Ba2Pd2Cu15 (space group R-3m); DFT (r2SCAN); ħω_p (intraband, unscreened): 3.89 eV; smallest principal value of unscreened ħω_p: 3.61 eV; plasmonic figure of merit −ε′/ε″ at 633 nm: 0.50; total solar absorptance of an opaque surface: 35 %; daylight transmittance of a 10 nm film: 31 %; hyperbolic bandwidth: 0.00 eV